{"compound": "AlGaTe₃", "space_group": "#25", "method": "hybrid DFT (HSE06)", "unit cell volume [Å³]": 325.1, "number of formula units Z": 2}
{"compound": "Hf₄MoC₃N₂", "space_group": "#166", "method": "DFT (r2SCAN)", "unit cell volume (hexagonal axes, Z = 3) [Å³]": 350.7}
{"compound": "Ta₃W₁₃", "space_group": "#38", "method": "PET-OMAD-S (machine-learned potential)", "unit cell volume [Å³]": 512.6, "number of formula units Z": 2}
{"compound": "La2C", "space_group": "P-3m1", "method": "r2SCAN-L", "unit cell volume [Å³]": 83.34, "number of formula units Z": 1}
{"compound": "MgZnGeSeBrCl₃", "space_group": "#6", "method": "DFT (r2SCAN)", "unit cell volume (16 atoms) [Å³]": 434.1}
{"compound": "ZnPS₃", "space_group": "#148", "method": "HSE06+D3", "unit cell volume (hexagonal axes, 30 atoms) [Å³]": 603.1}
{"compound": "Kr", "space_group": "P63/mmc", "method": "HSE06+D3", "unit cell volume [Å³]": 113.2, "number of atoms in the cell": 2, "volume per atom [Å³]": 56.62}
{"compound": "CrSnO3", "space_group": "R3", "method": "DFT (PBE)", "remark": "not the ground state", "unit cell volume (hexagonal axes) [Å³]": 345.5, "number of formula units Z": 6}
{"compound": "Pt₃Ni₅", "space_group": "#160", "method": "MACE-MPA-0 (machine-learned potential)", "unit cell volume (hexagonal axes) [Å³]": 313.5, "number of formula units Z": 3}
{"compound": "NbCd3", "space_group": "Pm-3m", "method": "DFT (r2SCAN)", "unit cell volume [Å³]": 78.31, "number of atoms in the cell": 4}
{"compound": "SrNi₂Ir₃", "space_group": "#191", "method": "DFT (r2SCAN)", "unit cell volume (6 atoms) [Å³]": 97.20}
{"compound": "Sc₃HgN", "space_group": "#221", "method": "DFT (r2SCAN)", "unit cell volume (Z = 1) [Å³]": 86.60}